Simulation summary

HfNi3PdSb4Zr2 (Pm) | PBEsol | unit cell volume (11 atoms) 207.2 Å³
AsRu6Ti5 (Immm) | MACE-MPA-0 (machine-learned potential) | unit cell volume 343.4 Å³ | number of formula units Z 2
MgPb4TeS3Se (Cm) | PET-OMAD-S (machine-learned potential) | unit cell volume (Z = 2) 523.4 Å³
CoHfScZn (P4mm) | r2SCAN | unit cell volume 68.15 Å³ | number of formula units Z 1